DFT results

With anisotropic Eliashberg theory in r²SCAN, we obtain for Sc3Ni2Si3 [Cmcm] a superconducting transition temperature from anisotropic Eliashberg theory in r2SCAN, including any correction for spin-orbit coupling of 0.0 K. With anisotropic Eliashberg theory in r²SCAN, we obtain for Nb5Al2C3 [R-3m] a superconducting transition temperature from anisotropic Eliashberg theory in r2SCAN, including any correction for spin-orbit coupling of 0.8 K. With anisotropic Eliashberg theory in r²SCAN, we obtain for scandium dodecaboride [I-42m] (spin-orbit: if heavy) a superconducting transition temperature from anisotropic Eliashberg theory in r2SCAN, including any correction for spin-orbit coupling of 2.5 K.